formula	symmetry	method	result
C4 Ca1 O8 Sc2 Zr6	P-3m1, trigonal	DFT (r2SCAN)	conventional cell volume (21 atoms) 304.7 Å³
Cl2 O11 Te6	P2_1, monoclinic	DFT (r2SCAN)	volume of the conventional unit cell 671.8 Å³; number of atoms in the cell 38